{"formula": "Ca₂PbSe₃", "sg": "No. 71", "xc": "r2SCAN+rVV10", "energy of formation [eV/atom]": -1.76}